Crystal	Symmetry	Functional	Result
cubic TiAg$_3$Se$_4$	P-43m, No. 215	mBEEF	volume of the conventional unit cell 242.1 Å³; number of atoms in the cell 8
tetragonal ZnGa$_2$Se$_4$	P-42m, No. 111	PET-OMAD-S+D3(BJ) (machine-learned potential)	unit cell volume (Z = 1) 157.1 Å³
tetragonal ordered Ta$_{0.5}$Nb$_{0.5}$B	P4/mmm, No. 123	r2SCAN meta-GGA	unit cell volume 48.58 Å³; number of atoms in the cell 4; volume per atom 12.14 Å³
hexagonal HfAs	P-6m2, No. 187	r2SCAN+rVV10	unit cell volume (2 atoms) 39.66 Å³
monoclinic Hg$_2$Tl$_6$Se$_2$S	C2/m, No. 12	r2SCAN+rVV10	volume of the conventional unit cell (22 atoms) 675.4 Å³
rhombohedral Ca$_3$Sc$_2$S$_5$	R-3m, No. 166	r2SCAN+rVV10	unit cell volume (hexagonal axes, Z = 3) 608.4 Å³
triclinic LiNaPb$_2$Br$_5$Cl	P1, No. 1	DFT (PBEsol)	volume of the unit cell 299.4 Å³; number of formula units Z 1
W2TiGeSi5	I4mm	DFT (PBE)	unit cell volume 255.9 Å³; number of atoms in the cell 18
cubic Li$_6$O$_2$Te	Fm-3m, No. 225	HSE06 hybrid DFT	cell volume V (36 atoms) 503.6 Å³
orthorhombic Cd$_4$BeSe$_2$Te$_3$	Imm2, No. 44	r2SCAN meta-GGA	unit cell volume 599.1 Å³; number of formula units Z 2
tetragonal La$_2$Pd$_4$ZnSb$_3$	P-4m2, No. 115	r2SCAN meta-GGA	cell volume 218.8 Å³; number of formula units Z 1; volume per atom 21.88 Å³
tetragonal InP	I-4m2, No. 119	DFT (PBE)	cell volume (Z = 2) 105.9 Å³; volume per atom 26.48 Å³
baddeleyite-type HfO$_2$	-	r2SCAN meta-GGA	conventional cell volume 136.6 Å³; number of formula units Z 4; volume per atom 11.38 Å³
Al2AsSb	P-4m2	PET-OMat-S (machine-learned potential)	cell volume 107.1 Å³; number of formula units Z 1
tetragonal CS$_2$	P4$_2$/mnm, No. 136	HSE06+D3	volume of the conventional unit cell (6 atoms) 186.1 Å³
cubic LaNiSb	F-43m, No. 216	PET-OMAD-S (machine-learned potential)	unit cell volume 278.8 Å³; number of atoms in the cell 12
orthorhombic Zr$_2$NbN$_3$	Immm, No. 71	HISS	volume of the unit cell (Z = 2) 136.2 Å³; volume per atom 11.35 Å³
tetragonal ordered Ta$_{0.5}$Nb$_{0.5}$C	P4/mmm, No. 123	DFT-LDA	cell volume (4 atoms) 42.99 Å³
ZnO	-	LDA+U	volume of the unit cell (4 atoms) 45.85 Å³
IrTeBr	P63mc	r2SCAN+D4	cell volume V (6 atoms) 156.1 Å³
W	-	DFT (PBEsol)	unit cell volume 31.44 Å³; number of atoms in the cell 2
orthorhombic In$_2$Ga$_2$AsN$_3$	Fmm2, No. 42	DFT (PBE)	conventional cell volume (Z = 4) 535.5 Å³
hexagonal CsV$_9$Sn$_7$Sb$_4$	P6/mmm, No. 191	r2SCAN+rVV10	volume of the unit cell (21 atoms) 481.7 Å³; volume per atom 22.94 Å³
orthorhombic V$_3$Pb	Cmcm, No. 63	DFT (PBEsol)	conventional cell volume (Z = 4) 250.5 Å³
trigonal GaAl$_2$N$_3$	P-3m1, No. 164	MACE-MPA-0 (machine-learned potential)	unit cell volume 52.93 Å³; number of atoms in the cell 6
tetragonal IrNi$_2$Ge$_2$Si	P4mm, No. 99	r2SCAN+rVV10	volume of the unit cell (6 atoms) 81.23 Å³
monoclinic Sc$_2$BiTe	C2/m, No. 12	DFT (PBEsol)	unit cell volume 202.6 Å³; number of formula units Z 2
orthorhombic Sc$_3$VO$_4$Br$_4$	Fmm2, No. 42	r2SCAN+D3(BJ)	volume of the unit cell (48 atoms) 941.4 Å³; volume per atom 19.61 Å³
orthorhombic BaAu$_2$GaGe	F222, No. 22	rev-vdW-DF2	unit cell volume 472.9 Å³; number of atoms in the cell 20
rhombohedral Rb$_2$TlVI$_6$	R-3, No. 148	r2SCAN+U+rVV10	cell volume V (hexagonal axes) 1259 Å³; number of formula units Z 3
tetragonal Mn$_2$Ga$_5$	P4/mbm, No. 127	r2SCAN meta-GGA	volume of the unit cell (Z = 2) 207.9 Å³; volume per atom 14.85 Å³
AlGa3P2As2	Cm	GFN1-xTB (tight binding)	conventional cell volume 363.3 Å³; number of atoms in the cell 16